Calculations on PtGaO₂ (R3̄m, no. 166) with r²SCAN+rVV10 yield a unit cell volume (hexagonal axes) of 133.1 Å³, a number of formula units Z of 3 and a volume per atom of 11.09 Å³.
With HSE06 hybrid DFT, we obtain for In₂Ga₂AlAs₅ (I4̄m2, no. 119) a unit cell volume (20 atoms) of 500.8 Å³.
Calculations on Ca₅PdAg₄ (P4/mmm, no. 123) with DFT-LDA yield a unit cell volume (Z = 1) of 222.2 Å³.
Calculations on Ba2CaAl (Imm2) with r2SCAN meta-GGA yield a unit cell volume (Z = 2) of 355.7 Å³ and a volume per atom of 44.46 Å³.
Calculations on Au2Al2SeS3 (C2) with HSE06 hybrid DFT yield a unit cell volume (16 atoms) of 346.4 Å³ and a volume per atom of 21.65 Å³.
Calculations on Ba₈CuGa₂ (C2/m, no. 12) with r2SCAN meta-GGA yield a unit cell volume of 941.4 Å³ and a number of atoms in the cell of 22.
With DFT (PBEsol), we obtain for Nb₂TiVS₅O₃ (Cm, no. 8) a unit cell volume (Z = 2) of 388.7 Å³ and a volume per atom of 16.20 Å³.
With DFT (PBE), we obtain for aluminum (Fm3̄m, no. 225) a unit cell volume (4 atoms) of 66.04 Å³.
With SG4, we obtain for ScGa (P2₁/m, no. 11) a unit cell volume of 77.76 Å³ and a number of formula units Z of 2.
With PET-OMat-S (machine-learned potential), we obtain for MoPd₁₂ (Im3̄, no. 204) a unit cell volume (26 atoms) of 411.9 Å³.
Calculations on WN (P63/mmc) with DFT (PBEsol) yield a unit cell volume of 79.81 Å³ and a number of formula units Z of 4.
With MEAM (force field), we obtain for FeCo₃ (P4/mmm, no. 123) a unit cell volume of 45.23 Å³ and a number of atoms in the cell of 4.
With r²SCANh, we obtain for RuGa3 (P42/mnm) a unit cell volume (Z = 4) of 278.4 Å³.
Calculations on K₂Na₂H₄Se₃S (Cm, no. 8) with PET-OMat-S+D3(BJ) (machine-learned potential) yield a unit cell volume (24 atoms) of 513.3 Å³.
Calculations on Zr₂NiCu (P2₁/m, no. 11) with r²SCAN+rVV10 yield a unit cell volume (Z = 2) of 134.7 Å³.
Calculations on Na2TlBi3 (P-3m1) with r²SCAN+rVV10 yield a unit cell volume (12 atoms) of 398.6 Å³.
Calculations on LuMgTiH₇ (P2₁/c, no. 14) with r²SCAN+rVV10 yield a unit cell volume of 654.4 Å³, a number of atoms in the cell of 80 and a volume per atom of 8.180 Å³.
With HSE06 hybrid DFT, we obtain for In₄Sb₃Se (Pmm2, no. 25) a unit cell volume (8 atoms) of 220.1 Å³.
Calculations on cubic perovskite lead metastannate with TPSS yield a unit cell volume (Z = 1) of 68.21 Å³.
Calculations on AcPt₂In (Pnma, no. 62) with r2SCAN meta-GGA yield a unit cell volume (16 atoms) of 380.5 Å³.
Calculations on TeSe (P4/mmm, no. 123) with PBEsol+SOC yield a unit cell volume (Z = 1) of 52.96 Å³.
With r2SCAN meta-GGA, we obtain for CdPo (F-43m) a unit cell volume (Z = 4) of 307.8 Å³.
Calculations on Fe₃NiSi₄ (R3, no. 146) with DFT (PBEsol) yield a unit cell volume (hexagonal axes, Z = 3) of 259.2 Å³.
With r2SCAN meta-GGA, we obtain for Zr2Pd2GaSb (R3m) a unit cell volume (hexagonal axes) of 368.3 Å³, a number of atoms in the cell of 18 and a volume per atom of 20.46 Å³.